Calculated properties

When conduction electrons in dysprosium diselenide in P4/nmm is calculated with r2SCAN with spin–orbit coupling (remark: The undoped crystal's own electrons and holes change the coefficient by 10 μV/K or more up to 10²¹ per cm³ at 300 K, up to 10²¹ at 600 K and up to 10²¹ at 900 K, and the second set's often at heavier doping and lower temperature too. Those values, of which some even have their sign reversed, hang on the overlap, and on giving electrons and holes the same relaxation time. r2SCAN can close a real gap), the Seebeck coefficient at 600 K (doping 1e+18 per cm³) is 1 μV/K, the Seebeck coefficient at 600 K (doping 1e+19 per cm³) is 1 μV/K, the Seebeck coefficient at 600 K (doping 1e+20 per cm³) is 1 μV/K and the Seebeck coefficient at 600 K (doping 1e+21 per cm³) is 2 μV/K.
When Fe substituting for Mo (next to 6 Te) in NbMo3Se4Te4 in P3m1 (8.33% Fe) is calculated with optPBE-vdW, the density of states within about 0.4 eV of the Fermi level is 0.352 states/eV per atom, the spin polarisation near the Fermi level is 15.00 % and the largest spin moment on one atom is 1.784 μB.
We ran r2SCAN+rVV10 on a neutral P vacancy in Ba6As3P in P21/c (P-rich) (remark: Another defect let the crystal relax to a form that is 10 meV per atom lower, so the crystal is unstable at 0 K) and found that its unrelaxed formation energy is 3.25 eV.
We ran HSE06+BSE on triiodoborane in P6₃/m (under 4 GPa) and found that its binding energy of the lowest direct exciton is 0.654 eV.
We ran r²SCAN on Y₃InS₆ in Cmc2₁ and found that its hole mass (along a) is 0.31 m_e, its hole mass (along c) is 1.4 m_e and its hole mass (along b) is 10 m_e.
When Zr₅MnFe₄ in P4/mmm is calculated with r²SCAN, the mean Bader charge (Zr) is 1.16 e, the mean Bader charge (Mn) is -0.81 e and the mean Bader charge (Fe) is -1.25 e.
When SrPd₃As₂ in C2/m is calculated with r²SCAN, the reflectance (450 nm) is 39 %, the reflectance (550 nm) is 43 %, the reflectance (633 nm) is 49 % and the reflectance (650 nm) is 51 %.
When RbLiPaSe₃ in Cmcm is calculated with HSE06, the calculated band gap is 2.41 eV.
When ZnSnTeO6 in P-31c is calculated with r²SCAN, the bulk over shear modulus is 1.99, the longitudinal sound speed is 6.90 km/s, the transverse sound speed is 3.79 km/s, the mean sound speed is 4.22 km/s, the Debye temperature is 562 K and the minimum lattice thermal conductivity is 1.6 W/(m K).
When O vacancy in amorphous Al2O3 is calculated with HSE06 (remark: this method missed its lab check; a learned potential made the glass; often inside a band), the standard deviation over sites of the vertical level above valence band (charge -1 to -2) is 0.16 eV.
We ran r2SCAN+rVV10 on RuCu₅ in Cmmm and found that its volume is 11.8 Å³/atom.
When PrScO₃(100) [Pnma]/SnO₂(100) [P4₂/mnm], fit 2 is calculated with r2SCAN+rVV10, the work of separation is 2.29 J/m², the shortest distance across is 2.01 Å and the interface dipole is -1.48 eV.